DFT results

Ag2CdSiTeSe3 [Cm] | r²SCAN+rVV10 | vibrational contribution to the free energy at 50 K: 24 meV per atom | vibrational contribution to the free energy at 100 K: 17 meV per atom | vibrational contribution to the free energy at 200 K: -12 meV per atom | vibrational contribution to the free energy at 298 K: -51 meV per atom | vibrational contribution to the free energy at 600 K: -215 meV per atom | vibrational contribution to the free energy at 1000 K: -491 meV per atom
Li4NpO5 [I4/m, no. 87] | r2SCAN | vibrational contribution to the free energy at 50 K: 63 meV per atom | vibrational contribution to the free energy at 100 K: 62 meV per atom | vibrational contribution to the free energy at 200 K: 54 meV per atom | vibrational contribution to the free energy at 298 K: 39 meV per atom | vibrational contribution to the free energy at 600 K: -46 meV per atom | vibrational contribution to the free energy at 1000 K: -214 meV per atom